Within r2SCAN+rVV10, CaNi2GaO6 (C2) (remark: the magnetic order is undecided) is found to have a highest magnetic moment on any atom of 0.79 Bohr magnetons, a magnetic polarization J of 0.10 T and an E(lowest non-FM order) − E(FM) of 0.0 meV per magnetic atom. Within r2SCAN, Cs2CuAs2O7 (Imm2) is found to have a highest magnetic moment on any atom of 0.67 Bohr magnetons and a magnetic polarization J of 0.00 T. Within r2SCAN, VGa$_3$ (C2/m) is found to have a highest magnetic moment on any atom of 1.37 Bohr magnetons, a magnetic polarization J of 0.00 T, an absolute DOS spin polarization at E$_F$ of 0.0 % and an E(lowest non-FM order) − E(FM) of -316 meV per magnetic atom. LaOs$_3$Al$_2$ (P6/mmm) was studied in r2SCAN (remark: the magnetic order is undecided), where its highest magnetic moment on any atom equals 0.54 Bohr magnetons, its magnetic polarization J equals 0.18 T, its absolute DOS spin polarization at E$_F$ equals 1 % and its E(lowest non-FM order) − E(FM) equals 3 meV per magnetic atom. Within PBEsol, Na$_3$GdMn$_2$O$_6$ (P$\bar{1}$) is found to have a highest magnetic moment on any atom of 6.73 Bohr magnetons and a magnetic polarization J of 0.00 T. Ba$_2$La$_2$Cu$_4$O$_9$ (P4mm) was studied in r2SCAN, where its highest magnetic moment on any atom equals 0.69 Bohr magnetons, its magnetic polarization J equals 0.00 T, its absolute DOS spin polarization at E$_F$ equals 0.0 % and its E(lowest non-FM order) − E(FM) equals -71 meV per magnetic atom. Sr2HfReO6 (P21/c) was studied in r2SCAN, where its highest magnetic moment on any atom equals 1.22 Bohr magnetons and its E(lowest non-FM order) − E(FM) equals -468 meV per magnetic atom. Within r2SCAN+rVV10, Mg$_4$MnN$_4$F (I$\bar{4}$) is found to have a highest magnetic moment on any atom of 1.62 Bohr magnetons, a magnetic polarization J of 0.19 T and an E(lowest non-FM order) − E(FM) of 7.2 meV per magnetic atom.